Computed values

Compound  Space group  Method  Result
Mg31NiO32  Pm-3m  r2SCAN+U  nearest neighbours (Mg–O) 2.09 Å; nearest neighbours (Ni–O) 2.11 Å
CsCl-type AgGd  Pm-3m  r²SCAN  nearest neighbours (Gd–Ag) 3.17 Å
FeZnTl₂F₆  Immm  r2SCAN+U  nearest neighbours (Zn–F) 2.04 Å; nearest neighbours (Fe–F) 2.08 Å; nearest neighbours (Tl–F) 2.90 Å
Pd₇Mn  Cmmm  r²SCAN  nearest neighbours (Mn–Pd) 2.73 Å; nearest neighbours (Pd–Pd) 2.75 Å
AgAu2AlTe4  I-42m  r2SCAN+rVV10  nearest neighbours (Al–Te) 2.63 Å; nearest neighbours (Au–Te) 2.69 Å; nearest neighbours (Ag–Te) 2.73 Å
C₁₄H₁₄INO  P2₁  r2SCAN+rVV10  nearest neighbours (H–N) 1.02 Å; nearest neighbours (C–H) 1.08 Å; nearest neighbours (C–O) 1.22 Å; nearest neighbours (C–N) 1.37 Å; nearest neighbours (C–C) 1.38 Å; nearest neighbours (C–I) 2.11 Å
Tl3Pu3HfS8  R-3m  r2SCAN+rVV10  nearest neighbours (Hf–S) 2.57 Å; nearest neighbours (Pu–S) 2.76 Å; nearest neighbours (Tl–S) 3.19 Å
PdPtAg2  R3m  r²SCAN  nearest neighbours (Ag–Ag) 2.80 Å; nearest neighbours (Pd–Pd) 2.80 Å; nearest neighbours (Pt–Pt) 2.80 Å
Ir₂Bi₄O₁₁  P-1  r²SCAN  nearest neighbours (Ir–O) 1.86 Å; nearest neighbours (Bi–O) 2.14 Å
AgRb₂BrF₃  Amm2  r²SCAN  nearest neighbours (Ag–F) 2.08 Å; nearest neighbours (Ag–Br) 2.49 Å; nearest neighbours (Rb–F) 2.81 Å
La2Ag2Al3  Cmcm  r²SCAN  nearest neighbours (Al–Al) 2.55 Å; nearest neighbours (Ag–Al) 2.72 Å; nearest neighbours (La–Al) 3.22 Å
WSrN₃  C2/m  r²SCAN  nearest neighbours (N–N) 1.41 Å; nearest neighbours (W–N) 1.77 Å; nearest neighbours (Sr–N) 2.59 Å